First-principles data

According to DFT (r2SCAN), ZnInRhO4 (space group #74) has a vibrational entropy S_vib at T = 50 K of 7.7 J/(mol K), a vibrational entropy S_vib at T = 100 K of 31.5 J/(mol K), a vibrational entropy S_vib at T = 200 K of 85.4 J/(mol K), a vibrational entropy S_vib at T = 298 K of 133.0 J/(mol K), a vibrational entropy S_vib at T = 600 K of 238.7 J/(mol K) and a vibrational entropy S_vib at T = 1000 K of 324.1 J/(mol K). According to DFT (r2SCAN), WMo2Cr (space group F-43m) has an E above hull of 119 meV/atom, a cohesive energy per atom of 5.56 eV per atom, a D(E_F) of 0.42 per eV per atom, an unrenormalized Sommerfeld coefficient γ_0 of 3.92 mJ/(mol K²), a ρ of 12.05 g/cm^3 and a formation energy per atom including spin-orbit coupling of 0.121 eV per atom.